DFT results

[PBE+D3(BJ)+SOC] cubic NaKSe (space group F4̄3m, no. 216): unit-cell volume = 374.1 Å³, number of atoms in the cell = 12
[PBEsol] trigonal Zn₂BeSSe₂ (space group P3m1, no. 156): unit-cell volume (6 atoms) = 117.5 Å³, volume per atom = 19.58 Å³
[r²SCAN+U] triclinic W₂Co₂BiNa₃O₁₂ (space group P1, no. 1): unit-cell volume (Z = 1) = 231.4 Å³
[r²SCAN] tetragonal Cu₂Pt₅Pd (space group I4/mmm, no. 139): unit-cell volume (Z = 2) = 229.1 Å³, volume per atom = 14.32 Å³
[r²SCAN] tetragonal Ba₅Ge₂Si (space group I4/mcm, no. 140): unit-cell volume = 1215 Å³, number of atoms in the cell = 32
[r²SCAN] CsVCl3 (space group P63/mmc): unit-cell volume (10 atoms) = 277.0 Å³
[r²SCAN] KNaPdTe2 (space group Imm2): unit-cell volume = 304.1 Å³, number of formula units Z = 2
[SOGGA] tetragonal HgMgLi₂As₂ (space group P4̄m2, no. 115): unit-cell volume = 118.3 Å³, number of formula units Z = 1, volume per atom = 19.72 Å³